Simulation summary

ordered Ge0.75Si0.25 [P2_1/m], (001)-plane biaxial strain: +1%; LDA (remark: without LO-TO splitting); top zone-centre optical mode 467 cm-1
chalcopyrite NaPN2 [I-42d]; r2SCAN; magnetization M 0.00 Bohr magnetons per atom
Ca2P6O17 [P21]; r2SCAN; VB1–VB2 splitting 0.00 eV
InBO2 [P4_1]; r2SCAN; number of electrons in occupied 5s states per In atom 1.6; band center ε_5s − E_VBM of occupied In states -2.60 eV; number of electrons in occupied 5p states per In atom 0.8; band center ε_5p − E_VBM of occupied In states -3.15 eV; number of electrons in occupied 2p states per B atom 1.1; band center ε_2p − E_VBM of occupied B states -7.19 eV
CaY2RhO6 [P2_1/c]; r2SCAN; theoretical minimum direct band gap 0.17 eV
Mg14ZnSb [Amm2]; r2SCAN; volume-normalized absorption cross section of a small nanosphere in water (400–700 nm) 6.3 μm²/μm³; volume-normalized absorption cross section of a small nanosphere in water (700–1350 nm) 1.5 μm²/μm³
Ta4BC [P2/m]; r2SCAN; formation energy -0.57 eV per atom
Ni21Ga2B6 [Fm-3m]; r2SCAN; number of electrons in occupied 2p states per B atom 2.8; occupied B 2p band center relative to the Fermi level -4.82 eV
SbS6IF6 [P2/c], 121Sb Mössbauer spectroscopy; r²SCAN+rVV10; antimony isomer shift referenced to InSb 9.91 mm/s; signed quadrupole coupling constant (QCC) of Sb 0.60 mm/s; Sb-site V_zz -1.37 ×10²¹ V/m²; Sb quadrupolar asymmetry parameter η_Q 0.67
Cu7Sn3 [C2/m], uniaxial strain ε = -1.5% along [001]; PBEsol (remark: doubtful: the k-mesh, or the interpolation on it, may be too coarse); elastic strain energy 0.743 meV atom⁻¹; longitudinal stress in uniaxial tension (+) or compression (−) -1.351 GPa
NiRhPd [I4mm]; r2SCAN; site-resolved magnetic moment (Ni) 1.06 Bohr magnetons; site-resolved magnetic moment (Rh) 0.99 Bohr magnetons; site-resolved magnetic moment (Pd) 0.36 Bohr magnetons
Fm-3m Ag(111) on C2/c CaAl4O7(11-1); r²SCAN+rVV10 with HSE06 band edges (remark: this method failed a lab check: a barrier's change between two metals on one substrate); electron injection barrier 2.95 eV; hole injection barrier 2.93 eV